DFT results

r2SCAN with HSE06 band edges run on TbTaO4 [C2/c], Ta vacancy, in the growth that favours it most finished: defect formation energy ΔH_D,q (q = +3, E_F = E_V) = 2.84 eV, defect formation energy ΔH_D,q (q = +2, E_F = E_V) = 2.82 eV, defect formation energy ΔH_D,q (q = 0, E_F = E_V) = 5.45 eV, defect formation energy ΔH_D,q (q = -1, E_F = E_V) = 7.48 eV, defect formation energy ΔH_D,q (q = -2, E_F = E_V) = 10.11 eV, defect formation energy ΔH_D,q (q = -3, E_F = E_V) = 12.80 eV